Simulation summary

Within DFT (r2SCAN), Zn7NiY2 [P-4m2, tetragonal] is found to have a Vzz(Y) of 2.74 ×10²¹ V/m², an yttrium electric field gradient (EFG) asymmetry parameter of 0.38, a Vzz(Ni) of -2.46 ×10²¹ V/m², a nickel electric field gradient (EFG) asymmetry parameter of 0.00, a Ni quadrupolar coupling magnitude of 9.63 MHz and a highest Ni NQR frequency of 4.82 MHz.
Within r2SCAN shifted to the HSE06 gap, PmBN2 [R-3c] (remark: 4f levels left out) is found to have an optical absorption edge at 1 μm⁻¹ (direct transitions only) of 3.48 eV, a calculated absorption onset relative to the band gap of 0.21 eV, an optical absorption edge at 10 μm⁻¹ (direct transitions only) of 4.27 eV, a 589 nm absorption coefficient due to k-conserving transitions of 0.00 per μm and a limiting efficiency of a 0.5-micrometre-thick solar cell based on the direct absorption spectrum of 1.4 %.
Within DFT (r2SCAN), AgTi2B2 [Cmmm, orthorhombic] is found to have a min. optical phonon freq. at Γ (imag. as negative) of 145.5 1/cm.
Ga4Pd2RuY [R-3m, rhombohedral] was studied in DFT (r2SCAN), where its Vzz(Y) equals 3.26 ×10²¹ V/m², its yttrium electric field gradient (EFG) asymmetry parameter equals 0.00, its Vzz(Ru) equals -0.63 ×10²¹ V/m², its ruthenium electric field gradient (EFG) asymmetry parameter equals 0.00, its Ru quadrupolar coupling magnitude equals 7.04 MHz and its highest Ru NQR frequency equals 2.11 MHz.
MgZrIn [Amm2] was studied in DFT (r2SCAN), where its N(EF) equals 0.38 per eV per atom.
Within DFT (r2SCAN), VPSe [Immm, orthorhombic] is found to have a maximum first-shell bond length around vanadium of 2.804 angstrom.
Within DFT (r2SCAN), InAg3Sc [Cmcm, orthorhombic] is found to have an elastic tensor component C44 of 55.6 GPa, an elastic tensor component C55 of 2.7 GPa and an elastic tensor component C66 of 50.1 GPa.
Within r2SCAN+U, CeBaCl5 [C2/c, monoclinic] is found to have a net spin moment of 0.14 Bohr magnetons per atom.
C8H18Si2 [P21/c, monoclinic] was studied in r2SCAN+rVV10, where its hole mass 3° off the a-axis equals 6.3 m0, its b-axis hole mass mh,b equals 12 m0 and its hole mass 3° off the ab-plane normal equals 15 m0.
Within DFT (r2SCAN), a Pt2PdF9(11-2) slab [C2, monoclinic] (top layer PtF, then F, from the bulk band edges) is found to have a surface IP of 7.59 eV.
CdLiRb2F6 [Fm-3m, cubic] (biaxially strained by +0.5% in the (001) plane) was studied in DFT (PBEsol), where its mean atomic volume equals 14.9 A^3/atom.
Within DFT (r2SCAN), PtNi3 [Pmmm, orthorhombic] is found to have an unscreened intraband plasma energy of 6.64 eV, a lowest of the three principal unscreened plasma energies of 6.41 eV, a quasi-static Q_LSPR (−ε1/ε2) at 633 nm of 0.66, a total solar absorptance of an opaque surface of 27 %, a daylight transmission at 10 nm thickness of 18 % and a hyperbolic bandwidth of 0.00 eV.